Simulation summary

We ran r2SCAN+rVV10 on triclinic C$_{16}$H$_{12}$F$_{3}$NO$_{3}$ in P-1 and found that its electron DOS effective mass is 11 m_e, its electron effective density of states (Nc) at room temperature is 9.8e+20 cm^-3, its gap to the next-higher conduction band is 0.01 eV, its m$_{h}$* is 16 m_e, its effective hole mass for density of states calculations is 10 m_e and its effective DOS N$_{v}$ (T = 300 K) is 8e+20 cm^-3.

We ran r2SCAN meta-GGA on tetragonal BaMg$_{4}$Sn$_{8}$ in I4/mmm and found that its second-order elastic constant C$_{11}$ is 53.0 GPa, its second-order elastic constant C$_{12}$ is 43.2 GPa, its second-order elastic constant C$_{13}$ is 35.7 GPa, its second-order elastic constant C$_{33}$ is 59.6 GPa, its second-order elastic constant C$_{44}$ is 2.6 GPa and its second-order elastic constant C$_{66}$ is 9.1 GPa.